formula & symmetry & method & crystal binding energy relative to isolated atoms [eV/atom] & density [g cm⁻³] \\
\hline
monoclinic Sr$_{2}$CaMg$_{2}$ & P2$_{1}$/m & r²SCAN & 1.82 & 2.21 \\
tetragonal BaSr$_{3}$Mg$_{2}$ & P4/mmm & r²SCAN & 1.83 & 2.76 \\